Calculated properties

Calculations on Sr₄Ca₃MnO₈ (R-3m, No. 166) with r2SCAN+U yield an energy separation to the next valence band of the same spin of 0.00 eV.
With DFT-r2SCAN, we obtain for BaRhPuO₆ (P-31c, No. 163) an energy separation to the next valence band of the same spin of 0.00 eV.
With r2SCAN+U+rVV10, we obtain for Rb₂NiHCl₆ (C2/m, No. 12) an energy separation to the next valence band of the same spin of 0.00 eV.
Calculations on inverse trirutile Cr₂WO₆ with r2SCAN+U yield an energy separation to the next valence band of the same spin of 0.00 eV.